Calculated properties

Q: What does HSE06 give for GeSi3C3Sn (Amm2)?
A: The cell volume is 223.1 Å³ and the number of formula units Z is 2.